Computed values

## HgPdP2O7 (space group C2/c), holes
HSE06+SOC results
remark: The holes are so heavy that they may hop rather than move in bands, which the calculation assumes
Seebeck coefficient at 300 K (doping 1e+18 per cm³): 736 μV/K
Seebeck coefficient at 300 K (doping 1e+19 per cm³): 538 μV/K
Seebeck coefficient at 300 K (doping 1e+20 per cm³): 342 μV/K
Seebeck coefficient at 300 K (doping 1e+21 per cm³): 154 μV/K

## AlIr4La2Ge3 (space group P-4m2, no. 115)
r2SCAN results
quadrupole coupling size (Al): 3.38 MHz
highest NQR line (Al): 1.02 MHz